At the GGA-PBEsol level, Nb4C3P (space group R-3m) shows a volume of the conventional unit cell (hexagonal axes, Z = 3) of 293.3 Å³ and a volume per atom of 12.22 Å³.

According to r²SCAN, LiYTe2 (space group I41/amd) has a cell volume V of 466.1 Å³ and a number of atoms in the cell of 16.

At the r2SCAN+rVV10 level, metaboric acid (HBO₂) (space group P2₁) shows a unit cell volume (16 atoms) of 108.6 Å³.

According to r2SCAN+U, MnTi₂GeO₆ (space group P3̄) has a unit cell volume (Z = 2) of 255.0 Å³.

According to GGA-PBEsol, PtCoO₂ delafossite has a volume of the conventional unit cell (hexagonal axes, 12 atoms) of 120.9 Å³.

According to PET-MAD-S 1.6+D3(BJ) (machine-learned potential), CuAl₂PS₂ (space group I4̄m2) has a unit cell volume (12 atoms) of 225.3 Å³ and a volume per atom of 18.78 Å³.

At the PET-OMat-S (machine-learned potential) level, Sc₂MnAlC (space group C2/m) shows a unit cell volume of 153.8 Å³ and a number of atoms in the cell of 10.

According to r²SCAN, MgCu2-type HfMo₂ has a cell volume of 430.8 Å³ and a number of formula units Z of 8.

According to HISS, Al₃CuNi₂ (space group Imma) has a volume of the unit cell (24 atoms) of 336.2 Å³.

At the GGA-PBEsol level, BaMnSnSb (space group Cmcm) shows a volume of the unit cell (Z = 4) of 438.5 Å³.

According to GGA-PBEsol, SnSi₂O₆ (space group C222) has a cell volume of 292.7 Å³ and a number of atoms in the cell of 18.

According to PBE+U, GdTi₃F₁₅ (space group R3m) has a unit cell volume (hexagonal axes, 57 atoms) of 770.6 Å³.

At the r²SCAN level, RbCuCl3 (space group P4/mbm) shows a cell volume V (Z = 2) of 244.8 Å³ and a volume per atom of 24.48 Å³.

According to r2SCAN+rVV10, In₂BrCl (space group Pmc2₁) has a unit cell volume of 239.0 Å³ and a number of formula units Z of 2.

At the MS1 level, SrPbBr₄ (space group P4/mmm) shows a volume of the conventional unit cell (6 atoms) of 205.3 Å³ and a volume per atom of 34.21 Å³.

At the r²SCAN level, Sc₂MgGa₂ (space group P4/mbm) shows a unit cell volume (Z = 2) of 198.8 Å³ and a volume per atom of 19.88 Å³.

According to HSE03, ordered Ga₀.₂₅In₀.₇₅As (space group Pmn2₁) has a cell volume (16 atoms) of 433.8 Å³.

At the GGA-PBEsol level, Ga₅InAsSb₅ (space group Pmm2) shows a unit cell volume of 342.5 Å³ and a number of formula units Z of 1.

According to r2SCAN+SOC, TaNbP2 (space group P4/mmm) has a unit cell volume of 64.55 Å³ and a number of atoms in the cell of 4.

At the r2SCAN+rVV10 level, Pt2GaSe5F (space group Cmc21) shows a cell volume V of 2969 Å³ and a number of atoms in the cell of 144.

At the r²SCAN level, TiTe (space group P63/mmc) shows a cell volume V of 92.72 Å³ and a number of formula units Z of 2.

At the GGA-PBEsol level, Mo2AsP (space group P-6m2) shows a cell volume of 59.85 Å³ and a number of atoms in the cell of 4.

According to GGA-PBEsol, SnSiGe₂ (space group P4̄m2) has a cell volume of 98.60 Å³, a number of formula units Z of 1 and a volume per atom of 24.65 Å³.

At the r²SCAN level, MgCd₃SeTe₃ (space group Pmm2) shows a cell volume of 264.0 Å³, a number of formula units Z of 1 and a volume per atom of 32.99 Å³.

At the GGA-PBEsol level, Nb₂NiPd₉ (space group I4/mmm) shows a unit-cell volume (24 atoms) of 349.2 Å³ and a volume per atom of 14.55 Å³.

At the PET-OMAD-S (machine-learned potential) level, ZrTi₄NbN₆ (space group P3m1) shows a unit cell volume (Z = 1) of 118.8 Å³ and a volume per atom of 9.902 Å³.

According to r2SCAN+rVV10, Sr₂GaPbN (space group P2₁/m) has a unit cell volume (Z = 2) of 257.8 Å³ and a volume per atom of 25.78 Å³.

According to r²SCAN, MoMnFeAl (space group F4̄3m) has a cell volume V (16 atoms) of 198.3 Å³ and a volume per atom of 12.40 Å³.

At the GGA-PBEsol level, aluminum nitride (AlN) shows a conventional cell volume of 41.84 Å³, a number of formula units Z of 2 and a volume per atom of 10.46 Å³.

At the rVV10 level, C₁₂H₁₄MnN₄O₁₄ (space group P1̄) shows a conventional cell volume (45 atoms) of 424.4 Å³.

According to r²SCAN, KNiSbBr2Cl4 (space group C2) has a volume of the unit cell of 543.0 Å³ and a number of formula units Z of 2.

At the r²SCAN level, Zr₆GaSn (space group Pm3̄) shows a unit cell volume (8 atoms) of 172.8 Å³.